Simulation summary

Task: estimate the PBE+D3(BJ) result for orthorhombic CdGa₂Bi₂ (space group Cmmm).
Answer: unit-cell volume (10 atoms) 261.6 Å³ and volume per atom 26.16 Å³